Computed values

formula, symmetry, case, theory, result
GaAlSb2, R-3m, -, DFT (PBEsol), lowest optical phonon at the zone centre (negative if imaginary) 80.18 cm⁻¹
LaCo₂B₂, I4/mmm, [001] axis strained uniaxially by +1%, CHGNet 0.3.0 (machine-learned potential), lowest optical phonon at the zone centre (negative if imaginary) 77.81 cm⁻¹
HfMoTi₂O₈, Cmm2, -, PET-OMat-S (machine-learned potential), lowest optical phonon at the zone centre (negative if imaginary) -285.6 cm⁻¹
WSi2, P6422, on the lattice of CrSi2, DFT (r2SCAN), lowest optical phonon at the zone centre (negative if imaginary) 174.1 cm⁻¹
AuGa2, Fm-3m, at 5 GPa, PBE+D3, lowest optical phonon at the zone centre (negative if imaginary) 157.8 cm⁻¹
antifluorite lithium selenide, -, [111] axis strained uniaxially by -2%, DFT (PBEsol), lowest optical phonon at the zone centre (negative if imaginary) 284.8 cm⁻¹; mean lattice thermal conductivity at 300 K 11.34 W/(m K); lattice thermal conductivity across the c axis at 300 K 10.95 W/(m K); lattice thermal conductivity along the c axis at 300 K 12.12 W/(m K); mean lattice thermal conductivity at 300 K with a single isotope of each element 12.41 W/(m K)
Nb₃ZrN₄, P-6m2, -, DFT (r2SCAN), lowest optical phonon at the zone centre (negative if imaginary) 115.5 cm⁻¹
B₂NP, Amm2, -, PBE+D3(BJ), lowest optical phonon at the zone centre (negative if imaginary) 375.2 cm⁻¹
HfSiC₂, P-4m2, -, PET-OMAD-S (machine-learned potential), lowest optical phonon at the zone centre (negative if imaginary) 208.1 cm⁻¹
Al₄P₃As, P-4m2, -, PET-MAD-S 1.6 (machine-learned potential), lowest optical phonon at the zone centre (negative if imaginary) 100.8 cm⁻¹; mean lattice thermal conductivity at 300 K 58.31 W/(m K); lattice thermal conductivity across the c axis at 300 K 66.91 W/(m K); lattice thermal conductivity along the c axis at 300 K 41.10 W/(m K); mean lattice thermal conductivity at 300 K with a single isotope of each element 58.31 W/(m K)
A15 V₃Ir, -, -, DFT (PBEsol), lowest optical phonon at the zone centre (negative if imaginary) 136.8 cm⁻¹; electron-phonon coupling constant λ 0.329; electrons' mean free path at 300 K 5.479 nm
Ti2NbMoN4, Cmmm, -, PET-MAD-S 1.6 (machine-learned potential), lowest optical phonon at the zone centre (negative if imaginary) -252.0 cm⁻¹